First-principles data

Nb2Ru3Ge2 [R3m] / r²SCAN / bulk modulus: 224 GPa
C₁₄H₁₄N₄O₆ [No. 2] / HSE / calculated band gap: 3.21 eV
fluorite calcium fluoride, defect pair of a F monovacancy and O substituting for F (V_F–O_F) / HSE (remark: the host may rearrange around O_F–v_F(+2)) / net spin moment (charge +2): 0 μB
Ba₂Ga₃Sn [No. 25] / vdW-DF-C09 / density of states within about 0.2 eV of the Fermi level: 0.485 states/eV per atom
Ni₂CuSi [No. 139] / HSE / density of states within about 0.2 eV of the Fermi level: 0.373 states/eV per atom / mean Fermi velocity: 7.083 10⁵ m/s
Zr₃₁.₈La₇O₃₅.₅N₂₅.₇ glass / r2SCAN+rVV10 (remark: a learned potential made the glass) / harmonic heat capacity (500 K): 0.469 J/(g K) / harmonic heat capacity (600 K): 0.483 J/(g K)
NaLiPbPt₂Ir₄B₇N₇Te₁₂ [No. 143] / r2SCAN+rVV10 / magnetic moment: 0.00 μB/atom
amorphous SiO2 on InSb / r2SCAN with hybrid band edges (remark: a learned potential made the glass; this method failed its lab check) / electron barrier: 4.826 eV / hole barrier: 4.987 eV
N-terminated Ta₂N (0001) (ε-Fe2N type) with an Ag (001) overlayer / r2SCAN+rVV10 / work of separation: 1.35 J/m² / work of adhesion (at most twice the metal's surface energy): 1.35 J/m² / contact angle: 87.4 degrees / spacing: 1.95 Å
Rb₂NaCrH₆ [No. 225] / r²SCAN / mean field temperature: 6.2 K / Curie Weiss temperature: -19 K / magnon bandwidth: 2.1 meV / fastest magnon speed: 1.4 km/s
Ba2LaSbO6 [R-3], Si on Sb's site / r2SCAN with HSE06 band edges / emission width at 300 K (electron capture at charge 0): 0.71 eV
KNiIrBr₆ [No. 149] / r2SCAN+U+rVV10 shifted to the HSE06 gap / onset of direct absorption at 1 per μm: 3.25 eV / calculated onset above band gap: 0.12 eV / onset of direct absorption at 10 per μm: 3.57 eV / direct absorption at 589 nm: 0.00 per μm / efficiency of an ideal solar cell 0.5 μm thick by direct absorption: 2.4 %
GaB₃N₃P [No. 156], (11-20) surface plane, t_film = 5.8 Å / r2SCAN+rVV10 / surface electron affinity: 3.80 eV
Sr₂Ru₂P₂N [No. 12], ruthenium-99 Mössbauer spectra / r²SCAN / isomer shift against Ru metal (Ru): -0.24 mm/s / quadrupole coupling (Ru): 0.14 mm/s / field gradient Vzz (Ru): 1.75 ×10²¹ V/m² / field gradient's asymmetry (Ru): 0.83
YCuAl [No. 189] / r²SCAN / resistivity times mean free path along worst axis: 18.2 ×10⁻¹⁶ Ω m²
Gd3Rh2Cd3 [P-62m] / r²SCAN / nearest neighbours (Gd–Rh): 2.92 Å / nearest neighbours (Rh–Cd): 2.98 Å
MnRhPdZn [No. 216] / r²SCAN / nearest neighbours (Mn–Pd): 2.63 Å / nearest neighbours (Rh–Zn): 2.63 Å
Be₂Sc₂Al₄O₁₁ [No. 15], (100) surface plane / r²SCAN / surface energy: 1.46 J/m2
AsSeI [No. 14], absolute temperature 300 K / r2SCAN+rVV10 / median speed (heat carriers along the best direction): 1.2 km/s / median lifetime (heat carriers along the best direction): 6.9 ps
Ag₂(NH₃)₄SO₄ [No. 114] / r2SCAN+rVV10 / mean Bader charge (Ag): 0.49 e / mean Bader charge (O): -1.43 e / mean Bader charge (N): -1.20 e / mean Bader charge (H): 0.46 e / mean Bader charge (S): 4.06 e
CaWO₄ (001) (scheelite type) with a W (110) overlayer / r2SCAN+rVV10 with HSE06 band edges / electron barrier: 1.35 eV
Rb₃Ce₂YTe₆ [No. 12], absolute temperature 600 K / r2SCAN+rVV10 / cubic forces at classical thermal displacements percent of harmonic: 30 / four phonon percent of heat carrying phonons scattering: 17 / tunnelling percent of conductivity: 18
FrBi(SO4)2 [R-3] / r²SCAN / energy above hull: 0.0 meV/atom / density: 4.91 g/cm³ / formation energy with spin-orbit coupling: -1.598 eV/atom
Ir₂AgZn₃ [No. 65] / r²SCAN / unscreened plasma energy of free electrons: 4.91 eV / least unscreened plasma energy over polarisations: 4.41 eV / lowest plasmon: 18.71 eV / plasmonic quality −ε1/ε2 at 633 nm: 0.04 / sunlight absorbed by an opaque piece: 42 % / daylight through a 10 nm film: 23 %